DFT results

Task: estimate the r2SCAN result for rhombohedral Nb2Ru3Ge2 (space group R3m) (at 600 K).
Answer: lattice thermal conductivity within one 100 nm grain (a) 5.5 W/(m K), lattice thermal conductivity within one 100 nm grain (b) 5.5 W/(m K) and lattice thermal conductivity within one 100 nm grain (c) 4.5 W/(m K)

Q: What does r2SCAN give for orthorhombic Ba2Nb2O7 (space group Cmc21) (at 300 K)?
A: The lattice thermal conductivity within one 100 nm grain (a) is 3.8 W/(m K), the lattice thermal conductivity within one 100 nm grain (b) is 0.87 W/(m K) and the lattice thermal conductivity within one 100 nm grain (c) is 1.8 W/(m K).

Q: What does r2SCAN+rVV10 give for hexagonal SrIn2P2 (space group P63/mmc) (at 300 K)?
A: The lattice thermal conductivity within one 100 nm grain (a) is 4.8 W/(m K), the lattice thermal conductivity within one 100 nm grain (b) is 4.8 W/(m K) and the lattice thermal conductivity within one 100 nm grain (c) is 2.9 W/(m K).

Q: What does r2SCAN+rVV10 give for orthorhombic K2NaGaAs2 (space group Ibam) (at 300 K)?
A: The lattice thermal conductivity within one 100 nm grain (a) is 1.5 W/(m K), the lattice thermal conductivity within one 100 nm grain (b) is 0.89 W/(m K) and the lattice thermal conductivity within one 100 nm grain (c) is 2.2 W/(m K).

Task: estimate the r2SCAN+U result for tetragonal Ba5Sm8Mn4O21 (space group I4/m) (at 600 K).
Answer: lattice thermal conductivity within one 100 nm grain (a) 1.1 W/(m K), lattice thermal conductivity within one 100 nm grain (b) 1.1 W/(m K) and lattice thermal conductivity within one 100 nm grain (c) 1.5 W/(m K)

Task: estimate the r2SCAN result for rhombohedral Cs4CaMg3F12 (space group R-3m) (at 300 K).
Answer: lattice thermal conductivity within one 100 nm grain (a) 1.3 W/(m K), lattice thermal conductivity within one 100 nm grain (b) 1.3 W/(m K) and lattice thermal conductivity within one 100 nm grain (c) 1.9 W/(m K)

Task: estimate the r2SCAN result for monoclinic Ba2MgReN4 (space group P21/m) (at 300 K) (remark: metallic, and in good metals electrons carry most of the heat; the lattice part leaves out scattering by electrons, so may be too high).
Answer: lattice thermal conductivity within one 100 nm grain (a) 2.3 W/(m K), lattice thermal conductivity within one 100 nm grain (b) 3.2 W/(m K) and lattice thermal conductivity within one 100 nm grain (c) 3.0 W/(m K)

Task: estimate the r2SCAN result for SrCaO2 (space group R-3m) (at 300 K).
Answer: lattice thermal conductivity within one 100 nm grain (a) 6.2 W/(m K), lattice thermal conductivity within one 100 nm grain (b) 6.2 W/(m K) and lattice thermal conductivity within one 100 nm grain (c) 4.8 W/(m K)

Task: estimate the r2SCAN result for SrCrO4 (space group P21/c) (at 300 K).
Answer: lattice thermal conductivity within one 100 nm grain (a) 1.4 W/(m K), lattice thermal conductivity within one 100 nm grain (b) 1.3 W/(m K) and lattice thermal conductivity within one 100 nm grain (c) 1.4 W/(m K)

Task: estimate the r2SCAN+rVV10 result for monoclinic AlSbSe4 (space group C2/m) (at 600 K) (remark: metallic, and in good metals electrons carry most of the heat; the lattice part leaves out scattering by electrons, so may be too high).
Answer: lattice thermal conductivity within one 100 nm grain (a) 0.44 W/(m K), lattice thermal conductivity within one 100 nm grain (b) 3.7 W/(m K) and lattice thermal conductivity within one 100 nm grain (c) 3.0 W/(m K)

Task: estimate the r2SCAN result for LaAcO2Te (space group I4mm) (at 300 K).
Answer: lattice thermal conductivity within one 100 nm grain (a) 6.1 W/(m K), lattice thermal conductivity within one 100 nm grain (b) 6.1 W/(m K) and lattice thermal conductivity within one 100 nm grain (c) 1.8 W/(m K)

Task: estimate the r2SCAN+rVV10 result for monoclinic Cu2ZnSnTe3Se (space group Cm) (at 300 K).
Answer: lattice thermal conductivity within one 100 nm grain (a) 4.0 W/(m K), lattice thermal conductivity within one 100 nm grain (b) 3.9 W/(m K) and lattice thermal conductivity within one 100 nm grain (c) 3.5 W/(m K)

Task: estimate the r2SCAN+rVV10 result for tetragonal FeS (at 600 K).
Answer: lattice thermal conductivity within one 100 nm grain (a) 4.3 W/(m K), lattice thermal conductivity within one 100 nm grain (b) 4.3 W/(m K) and lattice thermal conductivity within one 100 nm grain (c) 0.56 W/(m K)

Task: estimate the r2SCAN result for tetragonal KYCu2O4 (space group P4/mmm) (at 600 K).
Answer: lattice thermal conductivity within one 100 nm grain (a) 4.6 W/(m K), lattice thermal conductivity within one 100 nm grain (b) 4.6 W/(m K) and lattice thermal conductivity within one 100 nm grain (c) 1.0 W/(m K)

Q: What does r2SCAN give for hexagonal Ca6MnN5 (space group P63/mcm) (at 300 K)?
A: The lattice thermal conductivity within one 100 nm grain (a) is 3.5 W/(m K), the lattice thermal conductivity within one 100 nm grain (b) is 3.5 W/(m K) and the lattice thermal conductivity within one 100 nm grain (c) is 3.8 W/(m K).

Task: estimate the r2SCAN result for MgTa2O6 (space group Pmn21) (at 600 K).
Answer: lattice thermal conductivity within one 100 nm grain (a) 3.2 W/(m K), lattice thermal conductivity within one 100 nm grain (b) 2.5 W/(m K) and lattice thermal conductivity within one 100 nm grain (c) 2.2 W/(m K)